DFT results

formula  space group  functional  result
W2CSi  Imm2  DFT-PBEsol  cell volume 100.4 Å³; number of formula units Z 2; volume per atom 12.55 Å³
VCuSb  P4/nmm  DFT (r2SCAN)  unit-cell volume 100.1 Å³; number of atoms in the cell 6
Cs2H2SSe  P1  PET-OMAD-S (machine-learned potential)  conventional cell volume (6 atoms) 184.9 Å³
Fe7Al2  P-3m1  PET-OMat-S (machine-learned potential)  cell volume V (9 atoms) 105.8 Å³
Mg3Co2Ga  P4/mmm  SevenNet-l3i5 (machine-learned potential)  conventional cell volume 97.45 Å³; number of formula units Z 1
SrPtSn  P213  MACE-MPA-0 (machine-learned potential)  unit cell volume (12 atoms) 346.0 Å³
Ti2CuSn  Pmmn  DFT (r2SCAN)  unit cell volume 133.4 Å³; number of formula units Z 2; volume per atom 16.67 Å³
La3InTe6  Cmc21  r2SCAN+rVV10  unit cell volume (40 atoms) 1464 Å³
CsRbSnI6  P4/nmm  DFT-PBEsol  volume of the unit cell (Z = 2) 760.5 Å³
SrCa3Cr4O8  P4/mmm  r2SCAN+U  cell volume (16 atoms) 200.0 Å³; volume per atom 12.50 Å³
InGeTe2  R-3m  DFT (r2SCAN)  conventional cell volume (hexagonal axes) 340.2 Å³; number of formula units Z 3; volume per atom 28.35 Å³
CoPt2NiSi4  Pm  DFT-PBE  conventional cell volume 109.0 Å³; number of atoms in the cell 8
Ti3Ni5Al2  P4/mmm  SevenNet-0 (machine-learned potential)  unit cell volume (Z = 1) 128.7 Å³; volume per atom 12.87 Å³
Ge3Si7  R3m  MS-B86bl  unit cell volume (hexagonal axes) 630.8 Å³; number of formula units Z 3
YCu4P3  P4/nmm  DFT (r2SCAN)  unit cell volume (16 atoms) 233.6 Å³
AgCu  P4/nmm  DFT (r2SCAN)  unit cell volume (4 atoms) 57.71 Å³; volume per atom 14.43 Å³
Zr4ZnAg3In4  Imm2  DFT (r2SCAN)  cell volume V 486.6 Å³; number of formula units Z 2; volume per atom 20.28 Å³
RuC  Immm  r2SCAN+SOC  volume of the unit cell (Z = 4) 85.14 Å³; volume per atom 10.64 Å³
anti-ThCr2Si2-type La2BiO2  -  DFT (r2SCAN)  conventional cell volume (10 atoms) 236.0 Å³
HfZrCS  R3m  SevenNet-0 (machine-learned potential)  unit cell volume (hexagonal axes) 183.3 Å³; number of atoms in the cell 12
Bi2NiO6  Pbcn  r2SCAN+U  conventional cell volume 445.7 Å³; number of formula units Z 4
KCoZn3F9  Cc  PBE+U  volume of the conventional unit cell 1013 Å³; number of formula units Z 4
La3ScGe3  Pbam  DFT (r2SCAN)  unit cell volume (56 atoms) 1515 Å³
HfMoN2O2  C2/m  SevenNet-l3i5 (machine-learned potential)  unit cell volume (24 atoms) 355.8 Å³
TmWO3(PO4)  P21  r2SCAN+rVV10  cell volume (Z = 4) 504.4 Å³
CdHg4S2Se3  R3m  DFT (r2SCAN)  unit cell volume (hexagonal axes, 30 atoms) 839.3 Å³; volume per atom 27.98 Å³
MgCu2In2S5  Cm  DFT (r2SCAN)  volume of the conventional unit cell 430.4 Å³; number of formula units Z 2
Pr2Mn4Co13  R3m  DFT-PBE  cell volume V (hexagonal axes) 761.5 Å³; number of formula units Z 3
Al(OH)3  P31m  r2SCAN+rVV10  unit cell volume (Z = 2) 103.3 Å³; volume per atom 7.380 Å³
LaRuSn3  I4mm  DFT (r2SCAN)  unit cell volume 251.6 Å³; number of formula units Z 2
GaAl3As2PSb  Pm  hybrid DFT (HSE06)  volume of the conventional unit cell (8 atoms) 190.6 Å³
Sn(C2H6)(HF)2F2·2H2O  P1  r2SCAN+rVV10  unit cell volume (Z = 1) 198.9 Å³; volume per atom 9.470 Å³